Compound & Symmetry & Case & Functional & Surface electron affinity [eV] \\
\hline
C10H8N14Zn & P-1 & (010) surface, ending in N (out of 3 N) over N (out of HN2), half a plane of H, HN (out of HN2), 2 N (out of 3 N) and H, from the bulk band edges & r²SCAN+rVV10 & 2.90 \\
NiMnIn2O6 & P21/c & (111) surface, ending in 3 O over O, from the bulk band edges & HSE06 & 4.42 \\